Simulation summary

[r2SCAN+rVV10 with HSE06 band edges] Ba₂HfS₄(001)/PbS(100) interface: valence offset (film less substrate) = -0.40 eV
[r2SCAN+U] PbMoF₅ in C2/c, No. 15: theoretical least direct gap = 3.85 eV, theoretical band gap with spin-orbit coupling = 3.36 eV
[r²SCAN] InO in I4/mmm, No. 139: volume = 18.2 Å³/atom
[PET-OMat-S (machine-learned potential)] CaRuCuSi₂ in I4̄m2, No. 119, -1.5% biaxial strain in the (001) plane, other dimensions held: energy relative to the unstrained cell = 5.573 meV/atom, mean in-plane stress, positive in tension = -3.730 GPa
[r²SCAN] alpha-CuAlCl₄, at 300 K: cubic forces at classical thermal displacements percent of harmonic = 22, four phonon percent of heat carrying phonons scattering = 29, tunnelling percent of conductivity = 25
[r²SCAN] CsNaPbO₃ in Cmcm, No. 63: hole mass (along c) = 0.97 m_e, hole mass (along a) = 2.5 m_e
[r²SCAN] LaRhPtAl₅ in Imm2, No. 44: width of hyperbolic range = 0.00 eV, mean interband ε2 from 800 to 2500 nm = 32
[r²SCAN] Zr₅Si₂As in I4/mcm, No. 140: field gradient Vzz (Si) = 2.95 ×10²¹ V/m², field gradient's asymmetry (Si) = 0.60, field gradient Vzz (As) = 4.31 ×10²¹ V/m², field gradient's asymmetry (As) = 0.00, quadrupole coupling size (As) = 32.4 MHz, highest NQR line (As) = 16.2 MHz
[r²SCAN] Ca₂Ir₃Zn in R3̄m, No. 166: mean Bader basin volume (Ca) = 12.4 Å³, mean Bader basin volume (Ir) = 22.7 Å³, mean Bader basin volume (Zn) = 13.7 Å³
[r²SCAN] ScNiAs in P63mc: resistivity times mean free path along worst axis = 160 ×10⁻¹⁶ Ω m²
[r²SCAN] Dy₃SnC in Pm3̄m, No. 221: electron phonon coupling lambda = 0.29, three lowest branches share of lambda = 26 %, superconducting temperature without 4f moments = 0.00 K, superconducting temperature anisotropic without 4f moments = 0.00 K, Sommerfeld coefficient with phonon enhancement = 6.1 mJ/(K² mol of formula units), states of both spins at Fermi level = 0.40 per eV per atom
[r²SCAN] ScGe in I4₁/amd, No. 141: plasma frequency = 2.95 eV, rms Fermi velocity = 2.87 ×10⁵ m/s, resistivity times mean free path = 18.0 ×10⁻¹⁶ Ω m², lowest plasma frequency = 2.15 eV, highest plasma frequency = 3.28 eV, resistivity times mean free path along best axis = 14.6 ×10⁻¹⁶ Ω m²